intermetallic SrBi3 (Pm-3m, No. 221) / r²SCAN+rVV10 / pressure derivative of the highest mode frequency 4.6 cm-1/GPa / −d ln ω_max/d ln V 1.80 / minimum of −∂ln ωi/∂ln V over modes with ωi ≥ 50 cm-1 1.8 / bulk modulus 48 GPa
Cr7Se8 (C2/m) / r2SCAN meta-GGA / μ_0M_s 1.03 T / spin polarization at EF 100 %
intermetallic SmCuSn (P6_3/mmc, No. 194) / r2SCAN meta-GGA / wavelength of the reflectance dip 460 nm / R_min at the reflectivity dip 32 %
Pt2SnS6 (P-31m), temperature: 300 / r²SCAN+rVV10 / c-axis phonon thermal conductivity κph at T = 300 K (Boltzmann transport equation, r²SCAN meta-GGA) 1.76 W m-1 K-1
RbSr2TaO5 (Immm) / DFT (PBEsol) (remark: doubtful) / direction-averaged hole mass mh (harmonic mean) 2.565 m0
rubidium copper vanadium sulfide RbCu2VS4 (Ama2, No. 40), Cu-on-Rb antisite defect (Cu_Rb) / HSE06 hybrid DFT / acceptor ionization energy (0/−1) 1.50 eV / (0/−1) thermodynamic transition level below the conduction band edge 0.65 eV
magnesium mercury zinc selenide Mg2HgZnSe4 (I-42m, No. 121), Li replacing Zn (Li_Zn) / r²SCAN+rVV10 with HSE06 band edges (remark: further charges may be stable) / (+1/−1) thermodynamic transition level above the valence band edge 0.41 eV / (+1/−1) thermodynamic transition level below the conduction band edge 1.72 eV
Cu2Fe3O24P6Ti (P1, No. 1) / r²SCAN+U / formation energy -2.16 eV atom⁻¹
Sr5LaSn4O14 (Cm) / r²SCAN+rVV10 / surface energy of the most stable facet and termination 0.57 J m⁻²
BNa3P2 (P2_1/c, No. 14), B-on-P antisite defect (B_P), crystallographic site 4e, x/a = 0.45, y/b = 0.06, z/c = 0.73 / r²SCAN with HSE06 band edges / (−1/−2) thermodynamic transition level above the valence band edge 2.18 eV / (−1/−2) thermodynamic transition level below the conduction band edge 0.43 eV
sodium bismuth plutonium oxide Na2BiPuO6 (R3, No. 146) / r²SCAN+U / principal component of the electric field gradient at the bismuth site -0.57 ×10²¹ V/m² / asymmetry parameter of the electric field gradient at Bi 0.25 / magnitude of the Bi quadrupole coupling constant 5.82 MHz / highest Bi NQR frequency 0.964 MHz
Ho2ReC2 (Pnma) / r2SCAN meta-GGA / average interband dielectric loss factor ε″ over the 800–2500 nm band 18
2H-WS2 (P63/mmc), Cl on S's site next to interstitial H / HSE06 hybrid DFT / complex binding energy (positive if bound) for EF at the VBM -0.28 eV / complex binding energy (positive if bound) for EF at the CBM 0.95 eV / complex binding energy (positive if bound) for neutral defects 1.08 eV
intermetallic BaHfZn4 (P6/mmm, No. 191) / r2SCAN meta-GGA (remark: metallic, and in good metals electrons carry most of the heat) / K/μ 1.90 / longitudinal sound velocity vL 3.82 km s⁻¹ / transverse sound velocity 2.12 km s⁻¹ / Debye-averaged speed of sound 2.37 km s⁻¹ / TD 252 K / κ_min 0.57 W m-1 K-1
intermetallic CaScNi4 (F-43m, No. 216) / r2SCAN meta-GGA / first-neighbor distance r(Ni–Ni) 2.46 angstrom / nearest-neighbour bond length d(Ca–Ni) 2.89 angstrom / nearest-neighbour bond length d(Sc–Ni) 2.89 angstrom
Cu3In (P63/mmc), (0001) surface, 10.7 Å film / MS-PBEl (remark: doubtful: it includes the strain energy of another functional's geometry) / specific surface energy 1.08 J m⁻²
P3SbSn2Zn2 (C2, No. 5), hole transport / HSE06 + SOC / maximum S²σ/τ at 300 K 7.6 ×10¹⁰ W/(m K² s) / maximum S²σ/τ at 600 K 28 ×10¹⁰ W/(m K² s) / maximum S²σ/τ at 900 K 55 ×10¹⁰ W/(m K² s)
CaPd5P2 (Immm), (103) surface, ending in P over 2 Pd / r2SCAN meta-GGA / isotropic part of the surface stress tensor (positive for tension) 1.5 N/m
zinc titanium nitride (P3m1, No. 156) / r2SCAN meta-GGA / Zn 3d electron count per atom (filled states) 9.9 / Zn 3d-band center vs. VBM (occupied states) -6.52 eV / Ti 3d electron count per atom (filled states) 2.2 / Ti 3d-band center vs. VBM (occupied states) -3.65 eV / N 2p electron count per atom (filled states) 4.4 / N 2p-band center vs. VBM (occupied states) -3.35 eV
intermetallic Ba2MgAu3Zn4 (P-4m2, No. 115) / r2SCAN meta-GGA / nearest-neighbour bond length d(Au–Zn) 2.66 angstrom / nearest-neighbour bond length d(Mg–Zn) 2.74 angstrom / nearest-neighbour bond length d(Ba–Au) 3.42 angstrom
Ta4RhSi (I422) / DFT (PBEsol) / formation energy -0.45 eV atom⁻¹
Al6Cd4O12S (I-43m, No. 217) / HSE06 hybrid DFT / calculated lowest direct bandgap 4.41 eV / calculated Eg (with SOC) 4.35 eV
Fe6InLaPt2Sb24 (10-11) (R-3, No. 148), treated as non-magnetic / r2SCAN meta-GGA (remark: may be polar) / specific surface energy 0.85 J m⁻²
intermetallic Ta2Nb2Pt (Cm, No. 8) / r²SCAN+SOC / formation energy -0.30 eV atom⁻¹